Mo2SeS3 (P3m1) / the RPA on the volume (on r2SCAN's orbitals) / equilibrium volume V0 within the random phase approximation (RPA): 18.48 Å³/atom
Ba2Ir5B4 (barium iridium boride) (Fmmm, no. 69) / the RPA on the volume (on r2SCAN's orbitals) / equilibrium volume V0 within the random phase approximation (RPA): 15.13 Å³/atom